Simulation summary

the Ba-Pd-Au compound Ba₃Pd₂Au₃ (Cmcm, No. 63) was studied in r2SCAN meta-GGA, where its plasma energy ħω_p equals 2.43 eV, its Fermi-surface rms average of vF equals 4.64 ×10⁵ m/s, its interconnect figure of merit ρλ equals 42.0 ×10⁻¹⁶ Ω m², its lowest Drude plasma frequency equals 1.93 eV, its max. plasma freq. equals 2.74 eV and its figure of merit ρλ along the optimal transport axis equals 33.3 ×10⁻¹⁶ Ω m².